Calculated properties

NiMo2O6 in P42/mnm by DFT-r2SCAN -> unit cell volume (18 atoms) 190.8 Å³, volume per atom 10.60 Å³
hexagonal Ag5Ba in P6/mmm by DFT-r2SCAN -> unit cell volume 136.2 Å³, number of atoms in the cell 6
RbMgH2F in P4/mmm by PBEsol+D4 -> unit cell volume 66.50 Å³, number of atoms in the cell 5
cubic perovskite cesium calcium hydride by r²SCANh -> unit cell volume (5 atoms) 97.55 Å³, volume per atom 19.51 Å³
monoclinic ordered W0.25Mo0.75S1.5Se0.5 in Cm by r²SCAN+D3(BJ) -> unit cell volume 445.0 Å³, number of atoms in the cell 24, volume per atom 18.54 Å³
LiAuF4 in Cmc21 by r²SCAN+rVV10 -> unit cell volume (Z = 4) 305.8 Å³, volume per atom 12.74 Å³
tetragonal CrOsTa2 in P4/mmm by HISS -> unit cell volume (Z = 1) 60.45 Å³
monoclinic BN6P3 in P21 by DFT-r2SCAN -> unit cell volume (20 atoms) 180.2 Å³
CdAlAsSe in R3m by mBEEF -> unit cell volume (hexagonal axes, 12 atoms) 306.2 Å³
monoclinic Ni3P2Zr in C2/m by DFT-r2SCAN -> unit cell volume (Z = 6) 451.1 Å³, volume per atom 12.53 Å³
rhombohedral In3NiO6 in R-3 by r²SCAN+U -> unit cell volume (hexagonal axes, 240 atoms) 2856 Å³, volume per atom 11.90 Å³
tetragonal Al4Ca5Sn in P4/mmm by MACE-MPA-0 (machine-learned potential) -> unit cell volume 259.0 Å³, number of formula units Z 1
hexagonal NP3V5 in P63/mcm by DFT-r2SCAN -> unit cell volume 205.0 Å³, number of atoms in the cell 18
orthorhombic HgMgPb2Te4 in Cmmm by PET-MAD-S 1.6 (machine-learned potential) -> unit cell volume 513.7 Å³, number of formula units Z 2, volume per atom 32.11 Å³
tetragonal CoSc3Zn2 in P4/mmm by DFT-r2SCAN -> unit cell volume (Z = 1) 105.6 Å³, volume per atom 17.60 Å³
orthorhombic CdCu2PbS2Se2 in Fmm2 by DFT-r2SCAN -> unit cell volume (Z = 4) 758.1 Å³, volume per atom 23.69 Å³
tetragonal AgGaSe2 (silver gallium selenide) in P-4m2 by r²SCAN+rVV10 -> unit cell volume (Z = 1) 97.72 Å³
CaPtGaAl2 in I4mm by SCAN+rVV10 -> unit cell volume (10 atoms) 188.4 Å³
HfPd in Pmma by DFT (LDA) (remark: doubtful: it relaxed to a cell whose proportions differ from the given one's by over 8%) -> unit cell volume 67.44 Å³, number of formula units Z 2, volume per atom 16.86 Å³
tetragonal CuPt4RhTi6 in I4/mmm by DFT-HSE06 -> unit cell volume (24 atoms) 357.9 Å³
cubic AgCu2Ni in F-43m by DFT-r2SCAN -> unit cell volume 202.4 Å³, number of formula units Z 4
InGa2P2As in P3m1 by MACE-MPA-0 (machine-learned potential) -> unit cell volume 142.6 Å³, number of formula units Z 1, volume per atom 23.77 Å³
orthorhombic Ni4SiU in Cmmm by DFT-r2SCAN -> unit cell volume 159.8 Å³, number of formula units Z 2
tetragonal CaCu4Sb2 in P42/mnm by PET-MAD-S 1.6 (machine-learned potential) -> unit cell volume (14 atoms) 253.0 Å³, volume per atom 18.07 Å³
cubic GeTe (germanium telluride) in F-43m by rVV10 -> unit cell volume (Z = 4) 310.4 Å³
hexagonal MoPo2Se2 in P-6m2 by r²SCAN+rVV10 -> unit cell volume 138.8 Å³, number of atoms in the cell 5
monoclinic Al2Mg2N4Sr in Cm by DFT-r2SCAN -> unit cell volume (18 atoms) 221.6 Å³, volume per atom 12.31 Å³
rhombohedral BiS3Sb in R3m by DFT-PBEsol -> unit cell volume (hexagonal axes) 337.0 Å³, number of atoms in the cell 15
coesite (silica) by BKS (force field) -> unit cell volume 555.6 Å³, number of atoms in the cell 48, volume per atom 11.58 Å³
cubic ordered Ga0.5In0.5Sb in F-43m by PBE+D3 -> unit cell volume 2109 Å³, number of atoms in the cell 64, volume per atom 32.96 Å³
monoclinic MoSe4Ti in Cm by r²SCAN+D3(BJ)-ATM -> unit cell volume 254.1 Å³, number of atoms in the cell 12
In7Te in Fm-3m by PET-OMat-S (machine-learned potential) -> unit cell volume 926.9 Å³, number of atoms in the cell 32